At the r²SCAN level, orthorhombic LiMnC (No. 70) shows a volume of the unit cell of 483.4 Å³, a number of atoms in the cell of 48 and a volume per atom of 10.07 Å³.

According to r²SCAN, rhombohedral Mg$_{3}$CrTa$_{3}$N$_{8}$ (No. 166) has a volume of the unit cell (hexagonal axes, 45 atoms) of 487.4 Å³ and a volume per atom of 10.83 Å³.

According to r²SCAN, Na2UF6 (Immm) has a volume of the unit cell of 248.9 Å³ and a number of formula units Z of 2.

At the r²SCAN level, monoclinic CaBi$_{2}$SiO$_{6}$ (No. 14) shows a volume of the unit cell of 580.0 Å³ and a number of formula units Z of 4.